Calculated properties

| crystal | space group | system | theory | result |
|---|---|---|---|---|
| Nb2Si | I4/mcm | (112) surface | the study of adsorption in HSE06 (starting from r2SCAN's structures) | adsorption energy of O by HSE06 -2.198 eV |
| rhombohedral ZnInAsTe | R3m | (11-20)-oriented surface | the study of adsorption in HSE06 (starting from r2SCAN+rVV10's structures) | adsorption energy of O by HSE06 1.46 eV; adsorption energy of S by HSE06 0.31 eV; adsorption energy of O less that of S by HSE06 1.16 eV |